First-principles data

- PtRu2GaAl2 [Cmmm]: PBE conventional cell volume (12 atoms) 167.2 Å³